Task: estimate the r2SCAN meta-GGA result for Mg2In (space group P-62m).
Answer: NN Mg–In separation 2.95 Å

Task: estimate the r²SCAN+rVV10 result for Se2O5 (space group #14).
Answer: NN Se–O separation 1.59 Å

Q: What does r2SCAN meta-GGA give for TlPb2IrO8 (space group #65)?
A: The NN Ir–O separation is 1.94 Å, the NN Tl–O separation is 2.13 Å and the NN Pb–O separation is 2.16 Å.

Q: What does r2SCAN meta-GGA give for Rb3K2NpO6 (space group #12)?
A: The NN Np–O separation is 2.03 Å, the NN K–O separation is 2.74 Å and the NN Rb–O separation is 2.77 Å.

Task: estimate the r2SCAN meta-GGA result for V3W3B8 (space group Pmm2).
Answer: minimum B–B interatomic distance 1.71 Å, NN V–B separation 2.21 Å and NN W–B separation 2.29 Å

Task: estimate the r2SCAN meta-GGA result for RhPtZn (space group #8).
Answer: NN Pt–Zn separation 2.57 Å and NN Rh–Zn separation 2.60 Å

Q: What does r2SCAN meta-GGA give for EuOF (space group #129)?
A: The NN Eu–O separation is 2.30 Å and the NN Eu–F separation is 2.51 Å.

Q: What does r2SCAN meta-GGA give for Fe3Ni (space group I4/mmm)?
A: The minimum Fe–Fe interatomic distance is 2.45 Å and the NN Fe–Ni separation is 2.45 Å.

Q: What does r²SCAN+rVV10 give for Rb2KGaSb2 (space group #72)?
A: The NN Ga–Sb separation is 2.76 Å, the NN K–Sb separation is 3.46 Å and the NN Rb–Sb separation is 3.55 Å.

Task: estimate the r²SCAN+U result for CaNiVO(PO4)2 (space group #62).
Answer: NN P–O separation 1.51 Å, NN V–O separation 1.68 Å, NN Ni–O separation 2.02 Å and NN Ca–O separation 2.30 Å

Task: estimate the r²SCAN+rVV10 result for KNbPSe5 (space group #12).
Answer: NN P–Se separation 2.16 Å, NN Nb–Se separation 2.47 Å and NN K–Se separation 3.31 Å

Q: What does r²SCAN+rVV10 give for LaBi3 (space group #63)?
A: The minimum Bi–Bi interatomic distance is 3.22 Å and the NN La–Bi separation is 3.33 Å.

Q: What does r2SCAN meta-GGA give for Ca2Ag3Sn2 (space group #12)?
A: The minimum Ag–Ag interatomic distance is 2.78 Å, the NN Ag–Sn separation is 2.89 Å and the NN Ca–Ag separation is 3.15 Å.

Q: What does r2SCAN meta-GGA give for YCu8In3 (space group #160)?
A: The minimum Cu–Cu interatomic distance is 2.50 Å, the NN Cu–In separation is 2.91 Å and the NN Y–Cu separation is 2.95 Å.

Task: estimate the r²SCAN+U result for NiGa2O4 (space group #160).
Answer: NN Ga–O separation 1.89 Å and NN Ni–O separation 1.94 Å

Task: estimate the r2SCAN meta-GGA result for Ca5Pt3 (space group #140).
Answer: NN Ca–Pt separation 2.91 Å and minimum Pt–Pt interatomic distance 2.98 Å

Q: What does r²SCAN+U give for Nd4Ni3O8 (space group #139)?
A: The NN Ni–O separation is 1.99 Å and the NN Nd–O separation is 2.33 Å.

Q: What does r²SCAN+rVV10 give for C7H8BrNO2S (space group #14)?
A: The NN H–N separation is 1.02 Å, the NN C–H separation is 1.08 Å, the minimum C–C interatomic distance is 1.39 Å, the NN O–S separation is 1.44 Å and the NN C–Br separation is 1.90 Å.

Q: What does r²SCAN+rVV10 give for Tl2CeU2Se6 (space group #12)?
A: The NN U–Se separation is 2.88 Å, the NN Ce–Se separation is 2.98 Å and the NN Tl–Se separation is 3.28 Å.

Q: What does r2SCAN meta-GGA give for RbCd3(CO3)4 (space group #155)?
A: The NN C–O separation is 1.27 Å, the NN Cd–O separation is 2.22 Å and the NN Rb–O separation is 2.76 Å.

Q: What does r2SCAN meta-GGA give for ZnAuF5 (space group #2)?
A: The NN Zn–F separation is 1.91 Å and the NN Au–F separation is 1.93 Å.

Q: What does r2SCAN meta-GGA give for Zr3Al5 (space group Pmmm)?
A: The NN Zr–Al separation is 2.82 Å and the minimum Al–Al interatomic distance is 2.92 Å.

Task: estimate the r²SCAN+U+rVV10 result for CoSnBr6 (space group #15).
Answer: NN Co–Br separation 2.60 Å and NN Sn–Br separation 2.62 Å

Q: What does r2SCAN meta-GGA give for Sr2Ga3Sn (space group #69)?
A: The minimum Ga–Ga interatomic distance is 2.44 Å, the NN Ga–Sn separation is 2.66 Å, the NN Sr–Ga separation is 3.47 Å and the NN Sr–Sn separation is 3.49 Å.

Q: What does r2SCAN meta-GGA give for Sr12MgZn5 (space group #71)?
A: The minimum Zn–Zn interatomic distance is 2.56 Å, the NN Sr–Zn separation is 3.28 Å and the NN Sr–Mg separation is 3.76 Å.

Task: estimate the r2SCAN meta-GGA result for Ba2CuWO6 (space group #12).
Answer: NN W–O separation 1.91 Å, NN Cu–O separation 1.95 Å and NN Ba–O separation 2.70 Å

Q: What does r²SCAN+U give for GeW6O18 (space group Amm2)?
A: The NN W–O separation is 1.78 Å and the NN Ge–O separation is 1.84 Å.

Q: What does r2SCAN meta-GGA give for CoPdSi4 (space group #166)?
A: The NN Co–Si separation is 2.25 Å and the NN Pd–Si separation is 2.45 Å.

Q: What does r2SCAN meta-GGA give for Ti2Co3Si (space group P63/mmc)?
A: The NN Co–Si separation is 2.31 Å and the NN Ti–Co separation is 2.64 Å.

Task: estimate the r2SCAN meta-GGA result for SrAgGa2Si (space group #44).
Answer: NN Ga–Si separation 2.47 Å, NN Ag–Si separation 2.61 Å and NN Sr–Ga separation 3.31 Å

Task: estimate the r2SCAN meta-GGA result for V2Os2Al (space group #139).
Answer: NN V–Os separation 2.54 Å and NN Os–Al separation 2.63 Å

Q: What does r2SCAN meta-GGA give for Ta2MnRu3 (space group #123)?
A: The NN Ta–Ru separation is 2.64 Å and the NN Mn–Ru separation is 2.72 Å.